According to r2SCAN shifted to the HSE06 gap, Ca₂Ti₃O₈ (calcium titanium oxide) (P6₃mc) has an index of refraction at 589 nm for light polarized perpendicular to the c-axis of 2.20 and a refractive index for 589 nm light polarised parallel to the c-axis of 1.98.
At the LDA level, a neutral As antisite on the P site (next to 3 Al and 1 In) in In₅Al₃P₃As₅ (Pm) (32-site supercell) shows a calculated widest band gap in the vicinity of the Fermi level of 0.527 eV and a calculated energy of the lowest unoccupied state relative to the highest occupied state of 0.527 eV.
According to HSE06 + spin-orbit coupling, the junction between In₀.₅₆₂₅Al₀.₄₃₇₅As₀.₅Sb₀.₅ and AlSb, (001) orientation, at the in-plane lattice constant of GaP₀.₀₆₂₅Sb₀.₉₃₇₅ has a conduction band step from In₀.₅₆₂₅Al₀.₄₃₇₅As₀.₅Sb₀.₅ to AlSb of 0.514 eV, a valence band step from AlSb to In₀.₅₆₂₅Al₀.₄₃₇₅As₀.₅Sb₀.₅ of -0.047 eV, a calculated band gap E_g of In₀.₅₆₂₅Al₀.₄₃₇₅As₀.₅Sb₀.₅ of 0.922 eV and a calculated band gap E_g of AlSb of 1.389 eV.
At the r2SCAN+rVV10 level, Rb₃Nd₂PmS₆ (rubidium neodymium promethium sulfide) (C2/m) shows a VB1–VB2 splitting of 0.00 eV.
According to r2SCAN+D3(BJ), Hf₂Zr₂NbS₁₀ (hafnium zirconium niobium sulfide) (P3m1) (biaxial ε_∥ = -0.5%, (0001) plane) has an a of 3.575 Å, a c lattice constant of 29.30 Å, a mass density of 4.881 g/cc, a mean nearest-neighbour distance of 2.529 Å, a shortest Zr nearest-neighbour distance of 2.542 Å and a maximum first-shell Zr–neighbour separation r_max of 2.543 Å.
At the r2SCAN+rVV10 level, K₃Tm₂BiTe₆ (potassium thulium bismuth telluride) (C2/m) shows a density-of-states mass of conduction electrons of 1.7 mₑ, an effective DOS N_c (T = 300 K) of 5.4e+19 per cm³, a gap to the next-higher conduction band of 0.07 eV, an effective mass of a hole (m*_h) of 1.7 mₑ, a hole DOS effective mass of 3.7 mₑ and a VB effective density of states at 300 K of 1.8e+20 per cm³.
According to r2SCAN+rVV10 with HSE06 band edges, R-3 ZnGeO3(0001) on Fm-3m PbS(111) has a valence band step from PbS to ZnGeO₃ of -3.20 eV.
At the r2SCAN+rVV10 level, K2ZrBr2Cl4 (C2/m) shows an effective mass of electrons of 3.00 mₑ.
According to r2SCAN with HSE06 band edges, a Ge dopant on a P site in HgP₂ (mercury phosphide) (P4₃2₁2) (8b (0.19 0.71 0.43), allowed μ_i giving the lowest defect E_form) has an E_form (E_F at midgap) of 0.56 eV.
At the r2SCAN level, the random-alloy phase of (Gd₀.₂₅Bi₀.₇₅)₂Sn₂O₇ (Fd3̄m) (remark: The cell didn't keep the structure that is given, since the atoms of one kind of site moved 0.29 Å together, so its values are those of a distorted form) shows an E_mix of -12.4 meV/atom, an interaction parameter Ω of -0.364 eV per shared site, a spin magnetisation per atom of 0.00 μ_B/atom, a mass density of 8.16 g/cc and a (V − V_Vegard)/V_Vegard of 1.7 %.
According to PET-MAD-S 1.6 (machine-learned potential), Hg₆S₂Se₃Te (Pm) has a K_0 of 47 GPa.
At the r2SCAN+rVV10 level, Bi3Sb2 (Cm) shows a cell volume per atom of 33.7 A^3/atom.
According to r2SCAN+rVV10, Tl2InCl5 (C2/c) has a cell volume per atom of 28.0 A^3/atom.
According to r2SCAN+rVV10, Ni(001) on C(111) (diamond structure) (remark: this method failed its lab check) has a work of separation W_sep of 2.48 J/m2, an effective work of adhesion min(W_sep, 2γ_metal) of 2.48 J/m2 and a contact angle θ of 99 degrees. Measurements on Ni on C (graphite) find a work of adhesion of 2.985 J/m² (1773 K, liquid metal, contact angle).
According to r2SCAN, NbMnRhGa intermetallic (F4̄3m) has a σ_abs/V for a small spherical nanoparticle in water at λ = 400–700 nm of 10 μm²/μm³ and a σ_abs/V for a small spherical nanoparticle in water at λ = 700–1350 nm of 4.2 μm²/μm³.
At the r2SCAN level, Gd2Hf2O7 (C2/m) shows a high-frequency edge of the phonon DOS of 893 cm⁻¹, a highest Γ-point LO phonon wavenumber of 893 cm⁻¹, a mean vibrational frequency of 320 cm⁻¹, a θ_D (from mean phonon frequency) of 613 K, a width of the largest phonon bandgap of 83 cm⁻¹ and a phonon zero-point energy E_ZP of 59.4 meV/atom.